Computed values

| compound | space group | theory | nearest neighbours (Bi–Bi) [Å] | nearest neighbours (Sc–Bi) [Å] |
|---|---|---|---|---|
| ScBi$_2$ | I4/mmm | r2SCAN+rVV10 | 3.07 | 3.15 |